[r2SCAN+rVV10 with HSE06 band edges] Fm-3m Co2MnGe(111) on Fm-3m Cs2SnCl6(111) (remark: this method failed a lab check: a barrier's change between two metals on one substrate): n-SBH = 0.03 eV, p-SBH = 3.89 eV
[Boltzmann equation in r2SCAN+rVV10] tetragonal ordered Mg0.5Hg0.5Se (space group I-42d), temperature: 300: r²SCAN+rVV10 κl,avg at T = 300 K = 0.642 W m-1 K-1, smallest eigenvalue of the κL tensor at 300 K (r2SCAN-BTE) = 0.60 W m-1 K-1, ratio of maximum to minimum directional lattice thermal conductivity at 300 K from the Boltzmann transport equation with the r2SCAN functional = 1.20, average relative linewidth ⟨Γ/ω⟩ at 300 K from the r2SCAN phonon Boltzmann equation = 5.96 %, fractional contribution of intermode tunnelling to κph at T = 300 K from the phonon Boltzmann equation in r2SCAN = 18.51 %